First-principles data

Ca2 In3 Ni1 [#25]; r²SCAN; Ni–In nearest-neighbor distance 2.61 Å; shortest In–In distance 2.86 Å; Ca–Ni nearest-neighbor distance 3.11 Å; Ca–In nearest-neighbor distance 3.12 Å
Ag1 O8 P2 W1 [#12]; r2SCAN+U; average atomic basin volume of silver from Bader analysis 24.0 Å3; average atomic basin volume of tungsten from Bader analysis 9.5 Å3; average atomic basin volume of phosphorus from Bader analysis 2.9 Å3; average atomic basin volume of oxygen from Bader analysis 15.5 Å3
Ag1 Au1 Pd1 Sc1 [#119], neutral V_{Pd}, periodic cell with 32 atoms; PBEsol; density of states N(E) averaged over approximately EF ± 0.4 eV 0.419 states/eV per atom
CdFe2AsO4 [C2/c]; r2SCAN+U; V/N 12.0 Å³ per atom
zinc blende GaSb [#216]; B3LYP; V/N 30.4 Å³ per atom
Ca1 H1 O4 P1 [#1]; r²SCAN; spontaneous polarization Ps 8.4 μC/cm²; ferroelectric switching barrier (upper bound) 5.0 meV per atom; upper bound to the double-well depth of the polar distortion 3.3 meV per atom; upper bound on the ideal switching field 47.9 MV/cm; energy of the nonpolar reference structure relative to the polar phase 3.3 meV per atom
ZrMo4VN6 [R3]; r²SCAN; E_form -0.70 eV per atom
Co2 Ir1 Ni1 Si4 [#47]; PBEsol+SOC; density of states N(E) averaged over approximately EF ± 0.2 eV 0.528 states/eV per atom